Simulation summary

compound & symmetry & method & result \\
\hline
CoCsI4Tl & P21/m & r²SCAN+U+rVV10 & magnitude of the Co spin magnetic moment with spin-orbit coupling 2.57 Bohr magnetons \\
Br8Co2CsHg & R-3 & r²SCAN+U+rVV10 & magnitude of the Co spin magnetic moment with spin-orbit coupling 2.58 Bohr magnetons \\
CuLi4NpO6 & C2 & r²SCAN & magnitude of the Cu spin magnetic moment with spin-orbit coupling 0.64 Bohr magnetons; magnitude of the Np spin magnetic moment with spin-orbit coupling 0.93 Bohr magnetons \\
AuO5Se2 & C2/c & r²SCAN+rVV10 & magnitude of the Au spin magnetic moment with spin-orbit coupling 0.39 Bohr magnetons \\
Cl6SrTl2V & R-3 & r²SCAN+U+rVV10 & magnitude of the V spin magnetic moment with spin-orbit coupling 2.48 Bohr magnetons \\
AgMn3Pt12 & P4/mmm & r²SCAN & magnitude of the Mn spin magnetic moment with spin-orbit coupling 4.05 Bohr magnetons \\
La2OSc2Sn2 & I4/mmm & r²SCAN & magnitude of the La spin magnetic moment with spin-orbit coupling 0.18 Bohr magnetons; total spin magnetic moment with spin-orbit coupling 1.77 μB per formula unit \\
CCr2Hf2Si2 & C2/m & r²SCAN & magnitude of the Cr spin magnetic moment with spin-orbit coupling 1.10 Bohr magnetons \\